Calculated properties

CdPbCaO2ICl (Cm, No. 8) by r2SCAN+rVV10 => calculated bandgap energy 3.35 eV
BeBaPH (P3m1, No. 156) by GGA-PBEsol => mean electronic dielectric constant ε∞ 9.402, n∞ (orientational average) 3.066
NO2AsF6 (C2/m, No. 12) by r2SCAN+rVV10 => effective mass of holes in the b direction 7.1 m_e, effective hole mass along a direction tilted 14° from the c axis 8.6 m_e, hole effective mass at 14 degrees from the direction perpendicular to the bc plane 14 m_e
Al4As3Sb (I-42m, No. 121), S at the As position (site 1 of 2), 1 in every 15 substituted by r²SCAN => substitution energy E_sub 0.55 eV
TiCuBi2O6 (P2_1/c, No. 14) by r²SCAN => elastic constant C11 243 GPa, elastic constant C12 115 GPa, elastic constant C13 91.8 GPa, elastic constant C22 254 GPa, elastic constant C23 91.9 GPa, elastic constant C33 115 GPa
Sr2P2Se6 (R-3) by r2SCAN+rVV10 => electric field gradient Vzz at Sr 2.80 ×10²¹ V/m², EFG asymmetry parameter η at the Sr site 0.00, magnitude of e²qQ/h at the Sr site 20.6 MHz, Sr NQR frequency ν_NQR (highest line) 3.44 MHz, electric field gradient Vzz at P -0.27 ×10²¹ V/m², EFG asymmetry parameter η at the P site 0.00
BaPdP2O8 (C2/m, No. 12), N at the O position, 8j site at (0.01, 0.26, 0.31) by r2SCAN with HSE06 band edges => number of unpaired spins in charge state +1 0.00, number of unpaired spins in charge state 0 1, number of unpaired spins in charge state -1 0.00
SnRhHf (F-43m, No. 216) by r²SCAN => V/N 20.9 Å^3/atom
RuFeTe4 (P2/m, No. 10), n-type carriers by r2SCAN with spin–orbit coupling (remark: The undoped crystal's own electrons and holes change the coefficient by 10 μV/K or more up to 10¹⁹ per cm³ at 600 K and up to 10²⁰ at 900 K, and the second set's often at heavier doping and lower temperature too. Those values, of which some even have their sign reversed, hang on the gap, and on giving electrons and holes the same relaxation time. r2SCAN usually makes a gap too narrow) => Seebeck coefficient at 300 K and a carrier concentration of 1e+18 cm⁻³ -566 uV/K, Seebeck coefficient at 300 K and a carrier concentration of 1e+19 cm⁻³ -372 uV/K, Seebeck coefficient at 300 K and a carrier concentration of 1e+20 cm⁻³ -198 uV/K, Seebeck coefficient at 300 K and a carrier concentration of 1e+21 cm⁻³ -92 uV/K
Ga7Cu5Mg (Imm2, No. 44) by r²SCAN => Cu-3d N(EF) per eV per Cu atom 0.088, Ga-4s N(EF) per eV per Ga atom 0.089, Ga-4p N(EF) per eV per Ga atom 0.25
Li15N8H9 (Pc, No. 7) by r²SCAN => effective mass mn* for electrons 9° away from [10−1] 0.59 m_e, electron effective mass me* along the b direction 0.62 m_e, effective mass mn* for electrons 9° away from [101] 0.66 m_e
Sn2Fe3Nb2 (R3m, No. 160) by BEEF-vdW => hole effective mass mh* harmonically averaged over directions 1.140 m_e